Simulation summary

[r²SCAN+rVV10] tetragonal MnNi2Be2 (space group I4mm, No. 107): net moment = 0.00 μB/formula unit
[r²SCANh] orthorhombic K3Mn2H2Cl5 (space group Immm, No. 71): total magnetic moment = 0.00 μB per formula unit